Crystal, Symmetry, Theory, ħω_p (r²SCAN) [eV], r2SCAN resistivity of a square wire of width 8 nm at 300 K [μΩ-cm], Phonon-limited resistivity at 77 K from the Ziman formula (r2SCAN) [μΩ-cm], Drude relaxation time at 300 K (r2SCAN) [fs], "Phonon-limited temperature coefficient of resistivity α (r2SCAN, 300 K) [% per K]", ρ_max/ρ_min over crystal directions in r2SCAN
Pd2Cu3, #83, r2SCAN, 5.74, 22.8, 0.45, 57.3, 0.357, 1.04